formula, space group, case, functional, remark, result, observed
alpha-MoB2, P6/mmm, on the lattice of NbB2, PBE+rVV10L, -, mean density of states in a window of roughly ±0.2 eV centred on EF 0.534 states/eV per atom; mean Fermi velocity ⟨vF⟩ 6.082 10⁵ m/s; directionally averaged bare plasma frequency 7.838 eV; Drude plasma frequency for light polarized in the basal plane 7.436 eV; intraband plasma frequency ωp (E ∥ c) 8.585 eV; ρ × λ (directional average) 5.362 10⁻¹⁶ Ω m², -
monoclinic PdNi3Si4, Pm, -, MACE-MPA-0 (machine-learned potential), -, Hill shear modulus 69.69 GPa; E_VRH 182.4 GPa, -
rhombohedral CuNbO3, R-3c, -, SCAN, doubtful, hole effective mass mh* harmonically averaged over directions 2.426 m_e, -
defect chalcopyrite ZnGa2Se4, I-4, -, r2SCAN+rVV10, -, mass density 5.21 g/cm³; formation energy ΔEcp relative to the most competing phases -28 meV/atom; cohesion energy 3.41 eV/atom, "density 5.21 g/cm³ (defect chalcopyrite, structure type marked uncertain)"
AuSbTe, C2/m, -, r2SCAN+rVV10, -, calculated VBM–CBM gap 0.00 eV, -
orthorhombic LaBiO2Te, Cmcm, -, r²SCAN, -, high-frequency dielectric constant ε∞ (r2SCAN) 8.24, -
LiYSe2, R-3m, -, r2SCANh, -, total magnetic moment per atom 0.00 μ_B/atom, -
orthorhombic Ba2Bi2Se2S3, Amm2, -, HSE06, -, calculated minimum direct band gap 0.48 eV, -
tetragonal EuBrF, P4/nmm, -, BEEF-vdW, -, mass density 5.97 g/cm³, -
orthorhombic CeNiSi2, Cmcm, -, r²SCAN, -, mass density 6.25 g/cm³; formation energy ΔEcp relative to the most competing phases -40 meV/atom; cohesion energy 5.34 eV/atom; density of states at the Fermi energy 0.94 per eV per atom, "density 6.12 g/cm³ (CeNiSi2 type, X-ray density, X-ray diffraction)"
tetragonal B2NP, P-4m2, -0.5% equibiaxial strain in (001), PBE0@PBE, -, calculated VBM–CBM gap 2.73 eV, -
orthorhombic NbFeAs, Pnma, -, r²SCAN, -, mean atomic volume 14.7 A^3/atom, -
triclinic KFe3O6·2H2O, P1, -, r²SCAN, -, total magnetic moment per atom 0.19 μ_B/atom, -
hexagonal LiBeAlO3, P6_3mc, -, r²SCAN, -, E_form -2.95 eV/atom, -
hexagonal Li2IrPd, P-6m2, -, r²SCAN, -, total magnetic moment per atom 0.00 μ_B/atom, -
AlB2-type VB2, -, "[11-20] axis strained by +1.5%, remaining dimensions unchanged", PBEsol, -, "mean density of states in a window of roughly ±0.2 eV centred on EF 0.396 states/eV per atom; mean Fermi velocity ⟨vF⟩ 4.978 10⁵ m/s; directionally averaged bare plasma frequency 6.114 eV; ρ × λ (directional average) 7.127 10⁻¹⁶ Ω m²; strain energy 3.691 meV/atom; σ (uniaxial, tension positive) 10.14 GPa", -